Calculations on ordered CuIn0.75Al0.25Se2 in P1, no. 1 with r2SCAN meta-GGA yield a minimum copper–selenium bond distance d_min of 2.41 Å, a minimum aluminum–selenium bond distance d_min of 2.42 Å and a minimum indium–selenium bond distance d_min of 2.60 Å.
Calculations on Pd2IrTe6 in C2/m, no. 12 with r2SCAN+rVV10 yield a minimum iridium–tellurium bond distance d_min of 2.64 Å and a minimum palladium–tellurium bond distance d_min of 2.67 Å.
With r2SCAN+rVV10, we obtain for Fr2NaGdI6 in Fm-3m, no. 225 a minimum gadolinium–iodine bond distance d_min of 3.02 Å, a minimum sodium–iodine bond distance d_min of 3.07 Å and a minimum francium–iodine bond distance d_min of 4.31 Å.
With r2SCAN+U, we obtain for Mn2VF8 in I-42m, no. 121 a minimum vanadium–fluorine bond distance d_min of 1.87 Å and a minimum manganese–fluorine bond distance d_min of 2.05 Å.
With r2SCAN+U, we obtain for K3U4O12 in R-3m, no. 166 a minimum uranium–oxygen bond distance d_min of 2.08 Å and a minimum potassium–oxygen bond distance d_min of 2.95 Å.
Calculations on Sc2CrMn3 in P63/mmc with r2SCAN meta-GGA yield a Mn–Mn nearest-neighbor distance of 2.59 Å, a minimum chromium–manganese bond distance d_min of 2.65 Å and a minimum scandium–manganese bond distance d_min of 3.06 Å.
Calculations on CsScVI6 in P312, no. 149 with r2SCAN+U+rVV10 yield a minimum vanadium–iodine bond distance d_min of 2.86 Å, a minimum scandium–iodine bond distance d_min of 2.88 Å and a minimum cesium–iodine bond distance d_min of 3.78 Å.
Calculations on Eu3US6 in R-3 with r2SCAN+rVV10 yield a minimum uranium–sulfur bond distance d_min of 2.61 Å and a minimum europium–sulfur bond distance d_min of 2.84 Å.
With r2SCAN meta-GGA, we obtain for Sr2Ni2Cu in Immm, no. 71 a Ni–Ni nearest-neighbor distance of 2.40 Å, a minimum nickel–copper bond distance d_min of 2.47 Å and a minimum strontium–nickel bond distance d_min of 3.10 Å.
With r2SCAN+rVV10, we obtain for LuTiO3I in C2/m, no. 12 a minimum titanium–oxygen bond distance d_min of 1.83 Å, a minimum lutetium–oxygen bond distance d_min of 2.11 Å and a minimum lutetium–iodine bond distance d_min of 3.15 Å.
With r2SCAN+rVV10, we obtain for BaIn6Bi2 in P4/mmm, no. 123 a Bi–Bi nearest-neighbor distance of 3.18 Å, a minimum indium–bismuth bond distance d_min of 3.23 Å, an In–In nearest-neighbor distance of 3.33 Å and a minimum barium–bismuth bond distance d_min of 3.69 Å.
Calculations on ordered CrSeI0.5Cl0.5 in Pmm2, no. 25 with r2SCAN+rVV10 yield a minimum chromium–chlorine bond distance d_min of 2.40 Å, a minimum chromium–selenium bond distance d_min of 2.51 Å and a minimum chromium–iodine bond distance d_min of 2.69 Å.
Calculations on YBi2MnO6 in P1 with r2SCAN+U yield a minimum manganese–oxygen bond distance d_min of 1.92 Å, a minimum bismuth–oxygen bond distance d_min of 2.17 Å and a minimum yttrium–oxygen bond distance d_min of 2.17 Å.
With r2SCAN meta-GGA, we obtain for KY(CN2)2 in Pbcn, no. 60 a minimum carbon–nitrogen bond distance d_min of 1.21 Å, a minimum yttrium–nitrogen bond distance d_min of 2.33 Å and a minimum potassium–nitrogen bond distance d_min of 2.86 Å.
With r2SCAN meta-GGA, we obtain for PtAg2Au2 in P-1, no. 2 a Pt–Pt nearest-neighbor distance of 2.77 Å, a minimum platinum–gold bond distance d_min of 2.79 Å, a minimum silver–gold bond distance d_min of 2.81 Å and a minimum platinum–silver bond distance d_min of 2.85 Å.
With r2SCAN+U, we obtain for CsK2YbCr2O8 in Cm, no. 8 a minimum chromium–oxygen bond distance d_min of 1.63 Å, a minimum ytterbium–oxygen bond distance d_min of 2.21 Å, a minimum potassium–oxygen bond distance d_min of 2.72 Å and a minimum cesium–oxygen bond distance d_min of 3.14 Å.